Calculated properties

formula, symmetry, theory, result
Na2CaBr4, I4/mmm, PET-OMat-S (machine-learned potential), cell volume V (Z = 2) 497.4 Å³
Hg3S2Se, C2, MACE-MPA-0+D3(BJ) (machine-learned potential), cell volume V 298.0 Å³; number of formula units Z 2
SnSi4Ge5, I-4, PBEsol, cell volume V 449.0 Å³; number of atoms in the cell 20; volume per atom 22.45 Å³
Mg3Ni4Al2, P-3m1, r2SCAN, cell volume V 120.0 Å³; number of atoms in the cell 9
RuIrS4, P21/c, MACE-MPA-0 (machine-learned potential), cell volume V (Z = 2) 184.0 Å³
scheelite-type lutetium orthovanadate, I41/a, LDA, cell volume V (24 atoms) 261.3 Å³
LaAuO2, R-3m, r2SCAN, cell volume V (hexagonal axes) 232.7 Å³; number of atoms in the cell 12
TaMo2, Fmmm, PBEsol, cell volume V (12 atoms) 192.2 Å³